Computed values

According to r²SCAN+U, Fe(OH)3 in R3c has a density of 3.22 g/cm^3. Experiment gives Fe(OH)3 (monoclinic) a density of 3.12 g/cm³ (298 K).
At the PET-OMAD-S (machine-learned potential) level, RuRh in P-3m1 shows a bulk modulus B of 309 GPa.
At the an independent-particle absorption spectrum (r²SCAN, shifted to HSE06's gap) level, NaB2AsO6 in R-3 (gap: HSE06, wavelength: 589, thickness: 500) shows a theoretical absorption onset offset E_onset − Eg of 0.19 eV, a refractive index at 589 nm of 1.73 and a birefringence at a wavelength of 589 nm of 0.114.
According to r²SCAN+rVV10, Nb2SeI6 in Cc has a density of 5.18 g/cm^3, an energy above the lowest-energy combination of other phases of 39 meV atom⁻¹ and an energy of cohesion of 3.39 eV/atom.
According to r²SCAN, for one domain at 0 K, KGeIO6 in P312 has an absolute value of the piezoelectric charge constant d33 along the c axis of 0.0 pC/N.
At the r²SCAN+rVV10 fit to orders, mean field level, Cs2CrI4 in Cmce shows a MFA Curie temperature from a fit to different magnetic orderings of 675 K.
At the Tersoff (force field) level, zinc-blende Si0.5Ge0.5 (biaxial ε∥ = -1.5%, (001) plane) shows an E_strained − E_unstrained of 4.680 meV atom⁻¹ and an avg. in-plane stress (+ = tension) of -2.380 GPa.
According to Boltzmann equation in PET-MAD, on a structure that the potential relaxed and DFT didn't, PtGeS in Pca2_1 (temperature: 300) has an average lattice thermal conductivity at 300 K from the Boltzmann transport equation with a machine-learned potential of 24.78 W/(m·K), a largest principal value of the lattice thermal conductivity tensor at 300 K (machine learning interatomic potential, phonon BTE) of 27.46 W/(m·K), a smallest eigenvalue of κ_lat (ML potential, phonon BTE, T = 300 K) of 20.8 W/(m·K), a lattice thermal conductivity anisotropy ratio κ_max/κ_min at 300 K (BTE, machine-learned potential) of 1.32, an average lattice thermal conductivity without isotope scattering at 300 K from the Boltzmann transport equation with a machine-learned interatomic potential of 25.72 W/(m·K) and a mean frequency-normalised phonon linewidth at 300 K from MLIP-based Boltzmann transport of 0.3 %.
According to PBEsol, quasi-harmonic to first order, K2Mo3As3 in P-6m2 has an orientationally averaged linear TEC α at T = 300 K (GGA-PBEsol) of 19.5 10⁻⁶/K, an average Grüneisen parameter at 300 K (PBEsol) of 1.15 and a PBEsol thermal pressure coefficient at 300 K of 1.89 MPa/K.
According to r2SCAN, KLaTaMoO6 in C2/c has a V/N of 13 A^3/atom.
According to HSE06, LiBaSF in P4/nmm has a theoretical lowest direct bandgap of 4.62 eV.
According to PBE, TiTaAl2 in P4/mmm has a V/N of 17 A^3/atom.